marcasite-type OsP2 (space group Pnnm) / DFT-r2SCAN / conventional cell volume: 88.62 Å³ / number of atoms in the cell: 6
YNb (space group R-3m) / DFT-PBEsol / conventional cell volume (hexagonal axes, 6 atoms): 134.0 Å³
Ta2CuSb3 (space group No. 115) / DFT-HSE06 / conventional cell volume (Z = 1): 117.2 Å³
NaCl-type gallium antimonide / PET-OMAD-S (machine-learned potential) / conventional cell volume (8 atoms): 185.1 Å³
Ga3Pd4Sb (space group No. 4) / DFT-r2SCAN / conventional cell volume: 256.8 Å³ / number of atoms in the cell: 16 / volume per atom: 16.05 Å³
ordered Ba0.25Sr0.75Te (space group No. 221) / MACE-MPA-0 (machine-learned potential) / conventional cell volume: 317.1 Å³ / number of atoms in the cell: 8
RuFeSi4 (space group No. 64) / DFT-r2SCAN / conventional cell volume (Z = 8): 627.4 Å³
Si2SnGe (space group No. 115) / DFT (LDA) / conventional cell volume: 94.03 Å³ / number of formula units Z: 1 / volume per atom: 23.51 Å³
half-Heusler MnNiSb (space group F-43m) / DFT-r2SCAN / conventional cell volume: 204.4 Å³ / number of formula units Z: 4
SnLa3 (space group No. 221) / DFT-PBE / conventional cell volume: 128.4 Å³ / number of formula units Z: 1
Cd5HgSSe5 (space group R3) / DFT-HSE06 / conventional cell volume (hexagonal axes): 1027 Å³ / number of atoms in the cell: 36
NaBC (space group No. 194) / DFT-r2SCAN / conventional cell volume: 56.72 Å³ / number of atoms in the cell: 6